Simulation summary

r²SCAN+rVV10 gives Pnma IrGe(101) on P-6m2 InSe(0001) a shortest distance across of 2.56 Å and an interface dipole of 0.50 eV.
r2SCAN gives Ni4P3S5 (space group R3) a formation energy of -0.40 eV/atom.
PET-OMat-S (machine-learned potential) gives a substitutional Zr impurity at the W site (next to 6 Si, 2 Ti and 4 W) in V3Ti3W2Si8 (space group Pmm2) (1 in 4) a substitution energy of -0.38 eV.
r2SCAN gives Na2U2S5 (space group Cmce) a volume of 22.5 Å³/atom.
r²SCAN+rVV10 gives Cu2Bi5Rb3S10 (space group Pnnm) a gap slope with pressure of 43.6 meV/GPa, a calculated gap slope with log volume of -1.63 eV, a calculated least direct gap slope with log volume of -1.62 eV and a hydrostatic bulk modulus of 37.5 GPa.
r2SCAN predicts that TiCuZn6 (space group Amm2) has a states at the Fermi level of 0.35 per eV per atom.
r2SCAN gives Zn8Cu3Sr3 (space group Immm) a states at the Fermi level of 0.41 per eV per atom.
GAM gives the (010) facet of ZrGe (space group Cmcm) (5.0 Å film) a density of states within about 0.2 eV of the Fermi level of 0.521 states/eV per atom.
HSE06 predicts that Tl2Se5 (space group C2/m) has a calculated least direct gap of 0.83 eV, a calculated band gap with spin-orbit coupling of 0.70 eV and a calculated least direct gap with spin-orbit coupling of 0.77 eV.
r²SCAN+rVV10 gives melt-quenched amorphous Sn25In7.1Zn3.6O64.3 (remark: a learned potential made the glass) an electronic dielectric constant of 4.35 and a static dielectric constant of 16.9.
r²SCAN+rVV10 with HSE06 band edges predicts that a substitutional vanadium impurity at the Ge site in Ge4Se3S (space group P-1) (site 2i at 0.24 0.62 0.62, in the growth that favours it most) has a formation energy with Fermi level at valence band top (charge +1) of 1.44 eV, a formation energy with Fermi level at valence band top (charge 0) of 1.41 eV and a formation energy with Fermi level at valence band top (charge -1) of 2.93 eV.
r²SCAN+rVV10 gives Hf2CsGeTe2 (space group P6_3/mmc) a net magnetic moment of 0.00 μB/atom.
r²SCAN+rVV10 gives ThLi2Sb2 (space group P-3m1) a nearest neighbours (Li–Sb) of 2.82 Å and a nearest neighbours (Th–Sb) of 3.19 Å.
PET-MAD-S 1.6+D3(BJ) (machine-learned potential) gives Zn3BeS2Se2 (space group R3m) (remark: without LO-TO splitting) a highest zone-center phonon frequency of 606 cm-1.
r²SCAN with HSE06 band edges gives interstitial H in WSc6O12 (space group R-3) an emission width at 300 K (hole capture at charge 0) of 0.68 eV.
PBEsol predicts that B4P3As (space group I-42m) (-2% uniaxial strain along [001]) has a calculated band gap of 0.75 eV.